Computed values

Calculations on GeSiSe4 in I-4, #82 with r²SCAN+rVV10 yield a total spin moment per formula unit of 0.00 μB.

Calculations on Pd3Ga7 in Im-3m, #229 with DFT-r2SCAN yield a total spin moment per formula unit of 0.00 μB.

Calculations on K3Al3S4I4 in C2, #5 with DFT-PBE yield a total spin moment per formula unit of 0.00 μB.

With PBE+U, we obtain for K3V2F9 in P-62c (remark: another spin order may be lower) a total spin moment per formula unit of 4.00 μB.

With HSEsol, we obtain for MnPt8 in I4/mmm, #139 a total spin moment per formula unit of 6.73 μB.

With DFT-r2SCAN, we obtain for LaCoGaGe2 in I4mm, #107 a total spin moment per formula unit of 0.00 μB.

Calculations on Cr2TiV2O10 in Pc, #7 with r²SCAN+U yield a total spin moment per formula unit of 0.00 μB.

Calculations on Fe2TaSi in Fm-3m, #225 with DFT-r2SCAN yield a total spin moment per formula unit of 0.00 μB.

Calculations on mercury(II) oxide in P42/ncm, #138 with r²SCAN+rVV10 yield a total spin moment per formula unit of 0.00 μB.

With DFT-HSE06, we obtain for NaTl2GaF6 in Fm-3m a total spin moment per formula unit of 0.00 μB.

With DFT-r2SCAN, we obtain for Zr2TaC2 in Pmmm, #47 a total spin moment per formula unit of 0.00 μB.

With DFT-PBEsol, we obtain for Co6Pd in C2/m, #12 (remark: another spin order may be lower) a total spin moment per formula unit of 10.26 μB.

With r²SCAN+rVV10, we obtain for MoCl3 in P63/mcm a total spin moment per formula unit of 0.00 μB.

With DFT-r2SCAN, we obtain for CoCrO3 in R3c a total spin moment per formula unit of 3.0 μB.

Calculations on Li2Mg4BiSbTe2 in Cm, #8 with r²SCAN+rVV10 yield a total spin moment per formula unit of 0.00 μB.

With r²SCAN+rVV10, we obtain for Li3La3P4 in R-3m, #166 a total spin moment per formula unit of 0.00 μB.